Calculated properties

Compound; Space group; Case; Theory; Surface energy [J/m2]
rhombohedral K₈CsBr; R3m; (10-17) surface plane; r2SCAN+rVV10; 0.14
Co3Si; Cmcm; (001) surface; PBEsol; 2.87